DFT results

YZrNi2Si2 in #194 / r2SCAN / magnetic moment 0.00 μB/formula unit
Lu2ZrN2 in Immm / r2SCAN / magnetic moment 0.00 μB/formula unit
B5C2N5 in Cc / r2SCAN+rVV10 / magnetic moment 0.00 μB/formula unit
holmium dititanate pyrochlore / r2SCAN+U (remark: 4f moments left out) / magnetic moment 0.00 μB/formula unit